Calculated properties

crystal  symmetry  functional  result
Cd2HgZnTe3S  Pmm2  HSE06 hybrid DFT  unit cell volume (8 atoms) 247.3 Å³
Ta5Cr4  I4/mmm  GGA-PBEsol  unit cell volume (Z = 2) 266.9 Å³